Simulation summary

formula; symmetry; method; result; observed
LiFeP2O7; C2; PBE+U; density 3.26 g/cm³; -
cubic lithium bismuthide; -; B3LYP; calculated band gap 1.41 eV; band gap 0.7 eV (thermal gap)
CaZn2O3; I4/mmm; SevenNet-0 (machine-learned potential); lowest optical phonon at the zone centre (negative if imaginary) -103.1 cm⁻¹; -
ScWReO8; P3m1; r²SCAN; "density-of-states mass of the electrons 4.81 mₑ; electron mass in the lightest direction 1.90 mₑ; electron mass in the heaviest direction 19.69 mₑ; electrons' distance to the next band at their edge 0.00 eV; density-of-states mass of the holes 17.44 mₑ; hole mass in the lightest direction 6.23 mₑ"; -